First-principles data

Calculations on LiCrV(PO<sub>4</sub>)<sub>2</sub>F<sub>2</sub> (space group P1) with r2SCAN+U yield a magnetisation of 0.28 T.